DFT results

Q: What does DFT-r2SCAN give for LiRa4Sb3O12 (#229)?
A: The highest Sb NQR frequency is 122 MHz.